First-principles data

Calculations on BaTiS3 (Cc) with r²SCAN yield an elastic stiffness constant C46 of 2.4 GPa.